First-principles data

* Sr2Cl3 (P42/mcm), no spin: r2SCAN V/N 33.4 Å³ per atom
* ordered Sn0.5Ge0.5O2(010) (#65), film thickness 13.3 Å: PBE surface ionization potential 7.42 eV
* PdP2 (Cmmm): r2SCAN calculated density 5.28 g cm⁻³, formation energy ΔE_cp relative to the most competing phases 128 meV per atom, cohesive energy of the solid 3.99 eV atom⁻¹, density of states at the Fermi level 0.10 per eV per atom [experimental value: PdP2 (monoclinic, C2/c): density = 5.631 g/cm³ (single crystal, X-ray density, single-crystal X-ray diffraction)]
* eta-InCu2: r2SCAN calculated density 9.00 g cm⁻³, formation energy ΔE_cp relative to the most competing phases 104 meV per atom, cohesive energy of the solid 3.33 eV atom⁻¹, density of states at the Fermi level 0.18 per eV per atom
* VPd3Hg2S6 (#164), double counting: fixed, kelvin: 600: PBEsol+DMFT at 600 K with a fixed double counting magnetic-ion share of the DMFT DOS at the gap edge where that share is smaller (0 if gapless or if a wide band sets the gap) 0.0 %
* double half-Heusler Ti2FeNiSb2 (I-42d): HSE06 computed band gap 1.05 eV
* Lu3InC (Pm-3m): PBEsol ΔH_f -0.59 eV atom⁻¹
* Zn2TiO4 (zinc orthotitanate) (#91), Al substitutional on Zn (4-fold site), 1 of 8 replaced: HSE06 (remark: doubtful) net spin magnetization integrated over the cell 0.998 μB, maximum local spin moment 0.439 μB